{"compound": "RuRhAl2 intermetallic", "space_group": "P4/mmm, #123", "method": "DFT-r2SCAN", "unscreened plasma energy of free electrons [eV]": 6.15, "least unscreened plasma energy over polarisations [eV]": 5.93, "lowest plasmon [eV]": 20.96, "sunlight absorbed by an opaque piece [%]": 43, "daylight through a 10 nm film [%]": 36, "width of hyperbolic range [eV]": 0.00}
{"compound": "Sc4Cu3Zn intermetallic", "space_group": "Pmmm, #47", "method": "DFT-r2SCAN", "unscreened plasma energy of free electrons [eV]": 4.84, "least unscreened plasma energy over polarisations [eV]": 4.69, "lowest plasmon [eV]": 13.07, "plasmonic quality −ε1/ε2 at 633 nm": 0.15, "sunlight absorbed by an opaque piece [%]": 43, "daylight through a 10 nm film [%]": 46}